First-principles data

When matlockite-type bismuth oxide bromide is calculated with hybrid DFT (HSE06), the volume of the conventional unit cell is 137.6 Å³ and the number of formula units Z is 2. We ran PET-MAD-S 1.6 (machine-learned potential) on Ca2PbSe4Sr (P2/m, no. 10) and found that its unit cell volume is 225.8 Å³ and its number of formula units Z is 1. We ran MS-PBEl on Ir2PdY3 (P4/mmm, no. 123) and found that its conventional cell volume (6 atoms) is 122.7 Å³. We ran DFT (r2SCAN) on Cr2N3Ti2 (Fmmm, no. 69) and found that its volume of the conventional unit cell is 271.2 Å³, its number of atoms in the cell is 28 and its volume per atom is 9.686 Å³. We ran optB88-vdW on NbWTe4 (P-6m2) and found that its unit cell volume (6 atoms) is 168.3 Å³. When half-Heusler BiMgNi (F-43m, no. 216) is calculated with DFT (r2SCAN), the unit cell volume (12 atoms) is 238.3 Å³. We ran DFT (r2SCAN) on Hf2In3Zn (P2/m, no. 10) and found that its volume of the conventional unit cell (6 atoms) is 122.2 Å³. We ran DFT-PBEsol on RhB (Immm) and found that its volume of the unit cell is 84.01 Å³ and its number of formula units Z is 4. When HgO7Zn6 (P2_1, no. 4) is calculated with hybrid DFT (HSE06), the cell volume V (Z = 2) is 352.8 Å³ and the volume per atom is 12.60 Å³. We ran DFT-PBEsol on 1T'-tantalum ditelluride and found that its volume of the conventional unit cell (18 atoms) is 455.8 Å³. When O6Pt2Sn (Pnnm, no. 58) is calculated with DFT (r2SCAN), the unit-cell volume (18 atoms) is 201.8 Å³ and the volume per atom is 11.21 Å³. When Sb4AsPTeS3 (Cm) is calculated with r2SCAN+D3(BJ), the unit cell volume (Z = 2) is 511.3 Å³.